Computed values

Crystal  Space group  Theory  Interband ε_2 at 3 eV  Interband ε_2 at 5 eV
NdNi4Si  Cmmm  r²SCAN  9.9  6.4